crystal & space group & method & result \\
\hline
orthorhombic W$_2$Al$_2$BiSb (tungsten aluminum bismuth antimonide) & Amm2 & DFT-PBE & volume of the unit cell 217.5 Å³; number of formula units Z 2 \\
monoclinic HgCsAsO$_4$ & P2$_1$/m & DFT-r2SCAN & unit cell volume 268.1 Å³; number of atoms in the cell 14 \\
tetragonal In$_3$BN$_2$P$_2$ & P$\bar{4}$m2 & TM & cell volume V 133.0 Å³; number of atoms in the cell 8; volume per atom 16.62 Å³ \\
tetragonal AuLi intermetallic & I4$_1$/amd & DFT-HSE06 & conventional cell volume 124.8 Å³; number of formula units Z 4 \\